First-principles data

AuCu2Zn [I-4m2]
functional: HSE
remark: doubtful: differences from other cells or methods may come from unequal k-meshes, smearings or other settings
lowest optical phonon at the zone centre (negative if imaginary): 92.41 cm⁻¹